formula & space group & functional & result \\
\hline
GeSb2Te4 & I-4m2 & GAM & unit cell volume 489.6 Å³; number of atoms in the cell 14 \\
O3-sodium chromium oxide & - & r2SCAN+U & volume of the conventional unit cell (hexagonal axes) 121.9 Å³; number of atoms in the cell 12 \\
potassium zinc tin arsenide K2ZnSnAs2 & P3m1, No. 156 & r2SCAN meta-GGA & unit-cell volume 175.0 Å³; number of atoms in the cell 6 \\
molybdenum antimonide Mo3Sb & Pm-3n, No. 223 & r2SCAN meta-GGA & unit cell volume (8 atoms) 132.2 Å³ \\
MnPtAu & Imm2 & DFT (PBE) & unit-cell volume (6 atoms) 95.52 Å³; volume per atom 15.92 Å³ \\
sodium lithium iodide Na4LiI5 & R-3m, No. 166 & DFT (PBEsol) & conventional cell volume (hexagonal axes) 940.7 Å³; number of formula units Z 3 \\
intermetallic Sc4ZrLi5 & P4/mmm, No. 123 & HSE12s & unit-cell volume (10 atoms) 208.2 Å³ \\
MoSSe & Cm, No. 8 & r2SCAN+rVV10 & cell volume V (Z = 4) 233.1 Å³ \\
intermetallic CrNi2 & Pnma, No. 62 & DFT (PBEsol) & conventional cell volume 126.4 Å³; number of atoms in the cell 12 \\
Ti3P2S8 & P-3m1, No. 164 & r2SCAN+rVV10 & conventional cell volume 293.9 Å³; number of atoms in the cell 13; volume per atom 22.61 Å³ \\
lithium barium antimonide Li2BaSb2 & I4/mmm, No. 139 & r2SCAN+rVV10 & unit cell volume 267.9 Å³; number of atoms in the cell 10 \\
SnSi3C2Ge2 & Amm2, No. 38 & PET-OMat-S (machine-learned potential) & unit cell volume 270.2 Å³; number of formula units Z 2 \\